First-principles data

We ran r²SCAN+U on A-site-ordered perovskite Mn4Cu3DyO12 and found that its ε2^inter(0.5 eV) is 4.4, its ε2^inter(0.75 eV) is 2.1, its ε2^inter(1 eV) is 1.5, its ε2^inter(1.25 eV) is 1.4, its ε2^inter(1.5 eV) is 1.5 and its ε2^inter(2 eV) is 3.8.
We ran DFT-r2SCAN on Eu3LiO4 (space group No. 62) and found that its ε2^inter(0.5 eV) is 4.8, its ε2^inter(0.75 eV) is 2.4, its ε2^inter(1 eV) is 1.3, its ε2^inter(1.25 eV) is 1.5, its ε2^inter(1.5 eV) is 1.8 and its ε2^inter(2 eV) is 2.3.
We ran DFT-r2SCAN on Sc2Gd2Ge2O (space group No. 139) and found that its ε2^inter(0.5 eV) is 31, its ε2^inter(0.75 eV) is 23, its ε2^inter(1 eV) is 17, its ε2^inter(1.25 eV) is 14, its ε2^inter(1.5 eV) is 15 and its ε2^inter(2 eV) is 16.
When ZnSc6P2Se3 (space group No. 12) is calculated with DFT-r2SCAN, the ε2^inter(3 eV) is 8.2 and the ε2^inter(5 eV) is 8.1.
When Ca2PdCu2 (space group Immm) is calculated with DFT-r2SCAN, the ε2^inter(3 eV) is 9.0 and the ε2^inter(5 eV) is 4.3.
When Zn5AuPt6 (space group No. 71) is calculated with DFT-r2SCAN, the ε2^inter(0.5 eV) is 61, the ε2^inter(0.75 eV) is 34, the ε2^inter(1 eV) is 18, the ε2^inter(1.25 eV) is 16, the ε2^inter(1.5 eV) is 16 and the ε2^inter(2 eV) is 17.
When BaZn3P3 (space group Pm-3n) is calculated with DFT-r2SCAN, the ε2^inter(0.5 eV) is 15, the ε2^inter(0.75 eV) is 9.5, the ε2^inter(1 eV) is 11, the ε2^inter(1.25 eV) is 3.7, the ε2^inter(1.5 eV) is 1.7 and the ε2^inter(2 eV) is 1.5.
We ran DFT-r2SCAN on ZnPdMg6 (space group No. 139) and found that its ε2^inter(0.5 eV) is 61, its ε2^inter(0.75 eV) is 34, its ε2^inter(1 eV) is 50, its ε2^inter(1.25 eV) is 44, its ε2^inter(1.5 eV) is 29 and its ε2^inter(2 eV) is 18.
We ran DFT-r2SCAN on Ni4Y3 (space group No. 71) and found that its ε2^inter(3 eV) is 12 and its ε2^inter(5 eV) is 4.9.
When Rh2RuY4 (space group No. 139) is calculated with DFT-r2SCAN, the ε2^inter(3 eV) is 12 and the ε2^inter(5 eV) is 8.7.
We ran DFT-r2SCAN on Ru5V2Si (space group No. 55) and found that its ε2^inter(3 eV) is 33 and its ε2^inter(5 eV) is 10.
We ran DFT-r2SCAN on Ga2InZnBa (space group No. 44) and found that its ε2^inter(0.5 eV) is 48, its ε2^inter(0.75 eV) is 22, its ε2^inter(1 eV) is 17, its ε2^inter(1.25 eV) is 17, its ε2^inter(1.5 eV) is 22 and its ε2^inter(2 eV) is 22.
We ran DFT-r2SCAN on Ti4Hf3As4 (space group No. 71) and found that its ε2^inter(0.5 eV) is 40, its ε2^inter(0.75 eV) is 36, its ε2^inter(1 eV) is 30, its ε2^inter(1.25 eV) is 27, its ε2^inter(1.5 eV) is 26 and its ε2^inter(2 eV) is 20.
When Ga2AuSc (space group No. 123) is calculated with DFT-r2SCAN, the ε2^inter(0.5 eV) is 31, the ε2^inter(0.75 eV) is 40, the ε2^inter(1 eV) is 30, the ε2^inter(1.25 eV) is 26, the ε2^inter(1.5 eV) is 24 and the ε2^inter(2 eV) is 21.
We ran DFT-r2SCAN on CuRu3Zr4 (space group No. 47) and found that its ε2^inter(3 eV) is 17 and its ε2^inter(5 eV) is 14.
When SnPtRhSc (space group No. 216) is calculated with DFT-r2SCAN, the ε2^inter(0.5 eV) is 25, the ε2^inter(0.75 eV) is 19, the ε2^inter(1 eV) is 23, the ε2^inter(1.25 eV) is 20, the ε2^inter(1.5 eV) is 13 and the ε2^inter(2 eV) is 10.
When BeOs4Ti5 (space group No. 123) is calculated with DFT-r2SCAN, the ε2^inter(0.5 eV) is 44, the ε2^inter(0.75 eV) is 17, the ε2^inter(1 eV) is 12, the ε2^inter(1.25 eV) is 11, the ε2^inter(1.5 eV) is 17 and the ε2^inter(2 eV) is 30.
When Sr2Rh3AuSn4 (space group P-4m2) is calculated with DFT-r2SCAN, the ε2^inter(0.5 eV) is 93, the ε2^inter(0.75 eV) is 51, the ε2^inter(1 eV) is 28, the ε2^inter(1.25 eV) is 20, the ε2^inter(1.5 eV) is 13 and the ε2^inter(2 eV) is 11.
We ran DFT-r2SCAN on Pd5ZnSb (space group P4/mmm) and found that its ε2^inter(0.5 eV) is 15, its ε2^inter(0.75 eV) is 21, its ε2^inter(1 eV) is 31, its ε2^inter(1.25 eV) is 44, its ε2^inter(1.5 eV) is 35 and its ε2^inter(2 eV) is 25.
When Fe5Ta2SiB2 (space group No. 127) is calculated with DFT-r2SCAN, the ε2^inter(0.5 eV) is 10, the ε2^inter(0.75 eV) is 14, the ε2^inter(1 eV) is 21, the ε2^inter(1.25 eV) is 20, the ε2^inter(1.5 eV) is 23 and the ε2^inter(2 eV) is 23.
When Rh4Mg7Ca3 (space group No. 12) is calculated with DFT-r2SCAN, the ε2^inter(3 eV) is 8.9 and the ε2^inter(5 eV) is 2.4.
When Zr2PdGe2 (space group P4/mbm) is calculated with DFT-r2SCAN, the ε2^inter(3 eV) is 15 and the ε2^inter(5 eV) is 11.
When SnRh5LaP2 (space group No. 123) is calculated with DFT-r2SCAN, the ε2^inter(3 eV) is 12 and the ε2^inter(5 eV) is 7.2.
We ran DFT-r2SCAN on CeLa4N5 (space group No. 79) and found that its ε2^inter(3 eV) is 5.3 and its ε2^inter(5 eV) is 4.2.